formula; symmetry; method; bulk modulus under hydrostatic pressure [GPa]
Cs12Cu5V6O24; P-1, #2; r²SCAN+U, under hydrostatic pressure; 21